Simulation summary

At the HSE06 level, Al6C3N2 (space group R-3m) shows a theoretical energy separation between the highest filled and lowest empty states of 0.432 eV.
At the r²SCAN level, Y2Pt4GeSi3 (space group P-4m2) shows a bulk modulus K of 162 GPa.